Calculated properties

r²SCAN predicts that hexagonal Hf$_3$Mo$_3$AsP$_2$ (P$\bar{6}$2m, hexagonal) has a D(E$_F$) of 0.37 per eV per atom.
r²SCAN gives tetragonal CaMn$_4$Ge$_6$ (calcium manganese germanide) (I$\bar{4}$2m, tetragonal) a D(E$_F$) of 0.33 per eV per atom.
r²SCAN gives monoclinic Sc$_2$Ta$_4$C$_3$P$_3$ (C2/c, monoclinic) a D(E$_F$) of 0.26 per eV per atom.
r²SCAN+rVV10 predicts that trigonal Cs$_3$Sn$_2$I$_9$ (cesium tin iodide) (P$\bar{3}$m1, trigonal) has a D(E$_F$) of 0.060 per eV per atom.
r²SCAN gives FeNi2 (C2/m) a D(E$_F$) of 0.82 per eV per atom.
r²SCAN gives orthorhombic Sc-Mn compound ScMn$_2$ (Cmcm, orthorhombic) a D(E$_F$) of 0.76 per eV per atom.
r²SCAN predicts that rhombohedral Hf$_4$TaC$_5$ (hafnium tantalum carbide) (R$\bar{3}$m, rhombohedral) has a D(E$_F$) of 0.18 per eV per atom.
r²SCAN predicts that MnPdCu2 (Pmmn) has a D(E$_F$) of 0.39 per eV per atom.
r²SCAN gives orthorhombic Ag-Zn-Ga compound Ag$_4$ZnGa (Pmm2, orthorhombic) a D(E$_F$) of 0.21 per eV per atom.
r²SCAN+rVV10 predicts that La5CTe4 (I4) has a D(E$_F$) of 0.63 per eV per atom.
r²SCAN gives orthorhombic Nb-Mn-Al compound NbMnAl (Imma, orthorhombic) a D(E$_F$) of 0.34 per eV per atom.
r²SCAN predicts that monoclinic Ca-Pt-Ag compound Ca$_4$PtAg$_3$ (Pm, monoclinic) has a D(E$_F$) of 0.45 per eV per atom.
r²SCAN gives tetragonal La-Ag-In compound La$_6$AgIn (I4/mmm, tetragonal) a D(E$_F$) of 0.99 per eV per atom.
r²SCAN gives hexagonal La$_5$Sn$_3$P (lanthanum tin phosphide) (P6$_3$/mcm, hexagonal) a D(E$_F$) of 0.14 per eV per atom.
r²SCAN predicts that hexagonal LaNi$_6$Ge$_4$ (lanthanum nickel germanide) (P$\bar{6}$m2, hexagonal) has a D(E$_F$) of 0.59 per eV per atom.
r²SCAN predicts that orthorhombic Sr-Ca-Au compound SrCa$_5$Au$_6$ (Cmmm, orthorhombic) has a D(E$_F$) of 0.68 per eV per atom.